Simulation summary

At the LDA level, beta-SnTe shows a cell volume (Z = 4) of 242.2 Å³.

At the GFN1-xTB (tight binding) level, S1 Se3 W2 (P3m1) shows a cell volume of 109.9 Å³ and a number of formula units Z of 1.

At the PET-OMAD-S+D3(BJ) (machine-learned potential) level, C$_{10}$H$_{14}$O$_{4}$Pt (P$\bar{1}$) shows a cell volume (29 atoms) of 255.7 Å³.

According to r2SCAN+rVV10, Bi3 Cr2 (Immm) has a cell volume of 251.0 Å³ and a number of formula units Z of 2.

According to r2SCAN, ScPt2In (Cmcm) has a cell volume of 279.5 Å³ and a number of formula units Z of 4.

According to r2SCAN, O1 S1 Si1 (C2) has a cell volume (12 atoms) of 259.3 Å³.

According to HSE06, Re1 Ta2 W2 (I4mm) has a cell volume (Z = 2) of 163.2 Å³.

At the r2SCAN level, Pd3Au3Ag3In4Sn2 (R3) shows a cell volume (hexagonal axes) of 904.2 Å³, a number of formula units Z of 3 and a volume per atom of 20.09 Å³.

According to PET-OMat-S (machine-learned potential), B1 Mo1 Ta1 (Cmcm) has a cell volume of 154.7 Å³ and a number of atoms in the cell of 12.

At the r2SCAN level, Sc2AsSb (R-3m) shows a cell volume (hexagonal axes) of 275.4 Å³ and a number of formula units Z of 3.

At the r2SCAN level, ThGa (Cmcm) shows a cell volume of 206.6 Å³ and a number of formula units Z of 4.

At the PET-OMat-S (machine-learned potential) level, Br5 Li3 Tl2 (C2/m) shows a cell volume of 577.0 Å³ and a number of formula units Z of 2.

At the PBEsol level, Ti2SiGe (Pmmm) shows a cell volume of 59.40 Å³, a number of formula units Z of 1 and a volume per atom of 14.85 Å³.

At the r2SCAN+D3(BJ) level, SnSSe (Ima2) shows a cell volume (12 atoms) of 374.9 Å³.

According to PBE, Ta5C4 (P-3m1) has a cell volume (9 atoms) of 109.3 Å³.

According to r2SCAN, Se1 Ta2 (P4/nmm) has a cell volume (6 atoms) of 117.1 Å³.

At the PBEsol level, Li2 O4 W1 (Fd$\bar{3}$m) shows a cell volume of 600.6 Å³ and a number of atoms in the cell of 56.

According to vdW-DF-cx, Cu1 Li1 Sb6 Zr4 (I$\bar{4}$2m) has a cell volume of 537.4 Å³ and a number of atoms in the cell of 24.

According to PBEsol, Hf4Zr4Mo3WIr4 (P-43m) has a cell volume of 276.1 Å³ and a number of atoms in the cell of 16.

According to r2SCAN, Al1 Cr2 Mn3 (P4/mmm) has a cell volume (Z = 1) of 67.30 Å³.

According to PBEsol, Mn1 O3 Te1 (P2$_{1}$/c) (remark: not the ground state) has a cell volume of 310.7 Å³ and a number of atoms in the cell of 20.

At the r2SCAN level, Au1 Ga2 La3 (P4/mmm) shows a cell volume (Z = 1) of 161.3 Å³.

At the r2SCAN level, Ni16 P6 Ru4 Ti3 (Cm) shows a cell volume of 686.7 Å³ and a number of atoms in the cell of 58.

According to PBE+U, Ba5 Mn5 O14 (P$\bar{3}$m1) has a cell volume (Z = 1) of 352.8 Å³.

According to SevenNet-0 (machine-learned potential), La1 Na1 O12 Pb2 Ti4 (P$\bar{4}$2m) has a cell volume (Z = 1) of 243.5 Å³.

According to r2SCAN, O6 Sc1 W2 (P4$_{2}$/mnm) has a cell volume (Z = 2) of 203.6 Å³.

At the r2SCAN level, Mn3GeC (I4/mcm) shows a cell volume of 232.6 Å³ and a number of formula units Z of 4.

According to HSE06+D3, F2 O1 S1 (Pmn2$_{1}$) has a cell volume of 138.2 Å³, a number of atoms in the cell of 8 and a volume per atom of 17.28 Å³.

According to r2SCAN+U, Ga2 Mn1 O4 (Imma) has a cell volume (Z = 4) of 299.0 Å³ and a volume per atom of 10.68 Å³.

At the MS-PBEl level, Al1 Rh3 (I4/mmm) shows a cell volume of 109.1 Å³ and a number of formula units Z of 2.

At the rev-vdW-DF2 level, Bi4 Se3 Te3 (P2/m) shows a cell volume of 329.4 Å³, a number of atoms in the cell of 10 and a volume per atom of 32.94 Å³.

At the optB88-vdW level, Hf2 Si1 (I4/mcm) shows a cell volume (Z = 4) of 224.8 Å³.